r2SCAN+U predicts that hexagonal barium iron tungsten oxide Ba₂FeWO₆ (P6̄m2, #187) has a unit cell volume (Z = 2) of 278.6 Å³.
HSE06 gives orthorhombic BiInSb₂Te₆ (Imm2, #44) a unit cell volume (20 atoms) of 638.7 Å³.
r2SCAN predicts that tetragonal intermetallic TaNbIr₂ (P4/mmm, #123) has a unit cell volume of 63.53 Å³, a number of formula units Z of 1 and a volume per atom of 15.88 Å³.
HSE06 gives orthorhombic Sr₂Ca(SO₄)F₄ (Pmma, #51) a unit cell volume (Z = 2) of 335.3 Å³.
r2SCAN gives rhombohedral Na₂B₂ZrO₆ (R3̄m, #166) a volume of the unit cell (hexagonal axes, Z = 3) of 381.8 Å³.
PET-MAD-S 1.6 (machine-learned potential) predicts that orthorhombic titanium tin sulfide TiSnS₄ (Imma, #74) has a cell volume V (24 atoms) of 524.0 Å³.
OFR2 predicts that Ag3BiSe4 (P-43m) has a cell volume V of 220.3 Å³ and a number of formula units Z of 1.
r2SCAN+D3(BJ)-ATM predicts that monoclinic C₁₀H₁₀Cl₄N₂Zn (P2₁/c, #14) has a unit cell volume of 1328 Å³ and a number of formula units Z of 4.
PBEsol predicts that TaNbV2GeSi (Pm) has a cell volume (12 atoms) of 175.6 Å³ and a volume per atom of 14.64 Å³.
PBEsol gives rhombohedral cobalt palladium silicide CoPdSi₄ (R3̄m, #166) a unit cell volume (hexagonal axes, Z = 6) of 504.4 Å³ and a volume per atom of 14.01 Å³.
r2SCAN gives cubic erbium copper antimonide Er₃Cu₃Sb₄ (I4̄3d, #220) a unit cell volume of 854.4 Å³, a number of formula units Z of 4 and a volume per atom of 21.36 Å³.
PET-OMAD-S (machine-learned potential) predicts that monoclinic Ga₄N₂PAs (Pm, #6) has a unit cell volume (8 atoms) of 128.3 Å³ and a volume per atom of 16.04 Å³.
PBEsol gives tetragonal vanadium silicide V₃Si₂ (P4/mbm, #127) a cell volume of 128.1 Å³, a number of formula units Z of 2 and a volume per atom of 12.81 Å³.
vdW-DF3-opt2 predicts that Pd2Te (I4/mmm) has a unit cell volume of 107.6 Å³ and a number of atoms in the cell of 6.
PET-OMAD-S (machine-learned potential) predicts that R8 silicon (R3̄, #148) has a unit-cell volume (hexagonal axes) of 423.0 Å³ and a number of atoms in the cell of 24.
PBE gives cubic intermetallic UMgRu₂ (Fm3̄m, #225) a cell volume V (Z = 4) of 276.5 Å³ and a volume per atom of 17.28 Å³.
GFN1-xTB (tight binding) gives NbW2MoS8 (Pmm2) a unit cell volume (12 atoms) of 203.9 Å³.
r2SCAN+rVV10 gives LuAcS3 (Pnma) a volume of the unit cell (20 atoms) of 473.0 Å³.
MACE-MPA-0 (machine-learned potential) gives orthorhombic CsTiOSe (Pmm2, #25) (remark: doubtful: it relaxed to a cell whose proportions differ from the given one's by over 8%) a conventional cell volume of 113.6 Å³, a number of atoms in the cell of 4 and a volume per atom of 28.40 Å³.
PBEsol gives trigonal InB₅Sb₆ (P3m1, #156) a unit cell volume (12 atoms) of 243.3 Å³.
SevenNet-0 (machine-learned potential) predicts that Nb3Si5C8 (P3m1) has a unit cell volume of 188.0 Å³ and a number of atoms in the cell of 16.
PBEsol gives trigonal Be₃MgS₃Se (P3m1, #156) a cell volume V of 135.1 Å³ and a number of formula units Z of 1.
r2SCAN+U gives triclinic manganese iron molybdenum oxide Mn₂FeMoO₆ (P1, #1) a cell volume V (Z = 1) of 111.6 Å³.
rev-vdW-DF2 predicts that GeAs2Te4 (R-3m) has a cell volume V (hexagonal axes, Z = 3) of 583.7 Å³.